PBE+D3(BJ) gives TaWS₃Se [P3m1, No. 156] a cell volume (Z = 1) of 112.0 Å³.